* MgPtIn, (110) slab, approximately 11 Å thick, with Pb on the outermost In sites: WC workfunction 4.09 eV
* CaRu2GeC (space group Cmcm), (100) surface, ending in CaRu2GeC over CaRu2GeC: DFT (r2SCAN) surface energy γ 1.66 J/m2
* Hf4InGaP2 (space group P-6m2, No. 187): DFT (r2SCAN) small-sphere absorption in water over the 400–700 nm range 13 μm²/μm³, small-sphere absorption in water over the 700–1350 nm range 5.4 μm²/μm³
* BaZn3Al2 (space group Cmcm, No. 63): DFT (r2SCAN) ε2^inter(0.5 eV) 68, ε2^inter(0.75 eV) 45, ε2^inter(1 eV) 39, ε2^inter(1.25 eV) 43, ε2^inter(1.5 eV) 42, ε2^inter(2 eV) 33
* PdBi (space group P63/mmc): DFT (r2SCAN) shear elastic modulus 26.0 GPa, E-modulus 71.7 GPa, Poisson's ratio ν 0.38, theoretical density 11.6 g/cc, B 99.9 GPa, universal anisotropy index A^U 0.92 [experimental value: density = 11.88 g/cm³ (sobolevskite, X-ray density)]
* Mn3RhSe6 (space group R3, No. 146): hybrid DFT (HSE06) calculated spin-resolved band gap (one channel) 1.58 eV
* Zr6Hg6C5 (space group P-3m1, No. 164), (0001) surface: DFT (r2SCAN) (remark: on (0001), next to Hg) r2SCAN H2(g) dissociative chemisorption barrier 1.83 eV, transition-state energy ETS for dissociative adsorption of H2 (r²SCAN) 1.83 eV, r²SCAN co-adsorption energy of adjacent H2 fragments 1.44 eV
* In4Se3S2 (space group C2/m, No. 12), (100) surface, terminated by half a layer of Se over In: r2SCAN+rVV10 workfunction 4.76 eV